Computed values

HSE gives a (0001) slab of Bi4In2S9 in P-3c1 (outermost layer Bi, subsurface 3 S and Bi, from the bulk band edges) a surface EA of 3.7 eV.